Computed values

formula  space group  method  result
YLuRu6C4  P6/mmm  SevenNet-l3i5 (machine-learned potential)  unit cell volume (Z = 1) 150.5 Å³
HfCl2IBr  Pc  DFT (LDA)  unit cell volume 291.5 Å³; number of atoms in the cell 10
Ti2TaN2  I4/mmm  DFT-r2SCAN  unit cell volume 114.2 Å³; number of atoms in the cell 10
AgMgVSO3  P1  DFT-r2SCAN  unit cell volume 122.3 Å³; number of formula units Z 1
ordered SrAuP0.5As0.5  P-6m2  GAM  unit cell volume (6 atoms) 152.3 Å³
Sc3ZnN  Pm-3m  DFT (LDA)  unit cell volume (Z = 1) 80.15 Å³; volume per atom 16.03 Å³
Lu2Ru3Fe3Si4  P2/m  PET-OMat-S (machine-learned potential)  unit cell volume (12 atoms) 177.7 Å³
LaMgIn5  P4/mmm  DFT-r2SCAN  unit cell volume (7 atoms) 188.6 Å³
La5IrSi2  Pnma  DFT-r2SCAN  unit cell volume (Z = 4) 927.4 Å³; volume per atom 28.98 Å³
Ba2AlNbO6  R-3m  DFT-r2SCAN  unit cell volume (hexagonal axes, Z = 6) 806.4 Å³; volume per atom 13.44 Å³
orthorhombic CrB  -  DFT (LDA)  unit cell volume (8 atoms) 63.52 Å³
Ru2GaAl  P4/mmm  DFT-r2SCAN  unit cell volume 53.52 Å³; number of formula units Z 1
ordered In0.2Ga0.4Al0.4N  R3m  DFT-HSE06  unit cell volume (hexagonal axes) 352.7 Å³; number of atoms in the cell 30
VNi2Ga  Fm-3m  DFT (LDA)  unit cell volume (16 atoms) 182.5 Å³
CsHf2N3  P63/mmc  DFT-r2SCAN  unit cell volume (Z = 2) 183.1 Å³; volume per atom 15.26 Å³
Ac2YTl3Te6  C2/m  DFT-HSE06  unit cell volume 930.7 Å³; number of atoms in the cell 24; volume per atom 38.78 Å³